DFT results

LaOSe (space group I4/mmm) | r2SCAN shifted to the HSE06 gap | refractive index at 589 nm (across c) 2.33 | refractive index at 589 nm (along c) 2.58
GeBrF (space group P2₁/m) | r2SCAN+rVV10 shifted to the HSE06 gap | refractive index at 589 nm (perpendicular to the bc plane) 1.94 | refractive index at 589 nm (along b) 2.14 | refractive index at 589 nm (along c) 2.47
RbUBS₄ (space group P2₁/m) | r2SCAN shifted to the HSE06 gap | refractive index at 589 nm (nearly perpendicular to the ab plane) 2.30 | refractive index at 589 nm (along b) 2.61 | refractive index at 589 nm (at 5° from a) 2.64
K₂CaCeTe₄ (space group P2/m) | r2SCAN+rVV10 shifted to the HSE06 gap | refractive index at 589 nm (at 29° from c) 2.81 | refractive index at 589 nm (along b) 3.49 | refractive index at 589 nm (at 11° from a) 3.86
KLi₂Sc₃S₆ (space group C2/m) | r2SCAN shifted to the HSE06 gap | refractive index at 589 nm (at 34° from c) 2.35 | refractive index at 589 nm (along b) 2.56 | refractive index at 589 nm (at 51° from a) 2.56
C₁₈H₁₀CrO₅ (space group P1̄) | r2SCAN+rVV10 shifted to the HSE06 gap | refractive index at 589 nm (at 44° from b) 1.93 | refractive index at 589 nm (at 36° from a) 2.06 | refractive index at 589 nm (at 43° from c) 2.24
Ba₂AcPaAs₄ (space group P2/m) | r2SCAN+rVV10 shifted to the HSE06 gap | refractive index at 589 nm (at 3° from a) 3.17 | refractive index at 589 nm (nearly perpendicular to the ab plane) 3.29 | refractive index at 589 nm (along b) 3.47
Pb2UTeO8 (space group P21/c) | r2SCAN shifted to the HSE06 gap | refractive index at 589 nm (at 8° from c) 2.13 | refractive index at 589 nm (along b) 2.15 | refractive index at 589 nm (nearly perpendicular to the bc plane) 2.23
CsSnF3 (space group Pnma) | r2SCAN shifted to the HSE06 gap | refractive index at 589 nm (along a) 1.65 | refractive index at 589 nm (along b) 1.73 | refractive index at 589 nm (along c) 1.72
Ag₅AlF₈ (space group I4̄) | r2SCAN shifted to the HSE06 gap | refractive index at 589 nm (across c) 1.70 | refractive index at 589 nm (along c) 1.69
ZnPd₃O₆ (space group Cmmm) | r2SCAN shifted to the HSE06 gap | refractive index at 589 nm (along a) 3.92 | refractive index at 589 nm (along b) 3.96 | refractive index at 589 nm (along c) 3.70
K3Ca2TcO6 (space group C2/m) | r2SCAN shifted to the HSE06 gap | refractive index at 589 nm (along b) 0.08 | refractive index at 589 nm (at 16° from a) 1.78 | refractive index at 589 nm (at 34° from c) 1.98
Cs₂CdCrS₄ (space group Fddd) | r2SCAN+rVV10 shifted to the HSE06 gap | refractive index at 589 nm (along a) 2.35 | refractive index at 589 nm (along b) 2.27 | refractive index at 589 nm (along c) 2.27
RbNaB₂Br₈ (space group R3̄) | r2SCAN+rVV10 shifted to the HSE06 gap | refractive index at 589 nm (across c) 1.83 | refractive index at 589 nm (along c) 1.82
AcCd3P3 (space group P63/mmc) | r2SCAN+rVV10 shifted to the HSE06 gap | refractive index at 589 nm (across c) 3.78 | refractive index at 589 nm (along c) 3.86
CrPaTiO₆ (space group P3̄1c) | r2SCAN+U shifted to the HSE06 gap | refractive index at 589 nm (across c) 2.44 | refractive index at 589 nm (along c) 2.22
YCrTeO₆ (space group P3̄1c) | r2SCAN+U shifted to the HSE06 gap | refractive index at 589 nm (across c) 2.00 | refractive index at 589 nm (along c) 1.90
CuCrZrS₄ (space group Cm) | r2SCAN shifted to the HSE06 gap | refractive index at 589 nm (at 33° from a) 3.54 | refractive index at 589 nm (at 24° from c) 3.75 | refractive index at 589 nm (along b) 3.77
K₄CuP₂S₈ (space group P1̄) | r2SCAN+rVV10 shifted to the HSE06 gap | refractive index at 589 nm (at 12° from a) 1.83 | refractive index at 589 nm (at 33° from b) 2.02 | refractive index at 589 nm (at 38° from c) 2.23
Rb₂La₂TiS₆ (space group C2/m) | r2SCAN+rVV10 shifted to the HSE06 gap | refractive index at 589 nm (perpendicular to the ab plane) 2.31 | refractive index at 589 nm (along a) 2.62 | refractive index at 589 nm (along b) 2.65
RbNaLa₂Br₈ (space group P2/m) | r2SCAN+rVV10 shifted to the HSE06 gap | refractive index at 589 nm (at 35° from a) 1.75 | refractive index at 589 nm (along b) 1.82 | refractive index at 589 nm (at 38° from c) 1.85
PbFeCr₂F₈ (space group P1̄) | r2SCAN+U shifted to the HSE06 gap | refractive index at 589 nm (at 45° from a) 1.67 | refractive index at 589 nm (at 43° from c) 1.69 | refractive index at 589 nm (at 47° from c) 1.72
C30H18N6O4S12 (space group P-1) | r2SCAN+rVV10 shifted to the HSE06 gap | refractive index at 589 nm (along b) 1.86 | refractive index at 589 nm (at 6° from c) 2.30 | refractive index at 589 nm (nearly perpendicular to the bc plane) 3.19
Nb₄Ni₅Sn₅ (space group I4̄) | r2SCAN shifted to the HSE06 gap | refractive index at 589 nm (across c) 4.96 | refractive index at 589 nm (along c) 4.06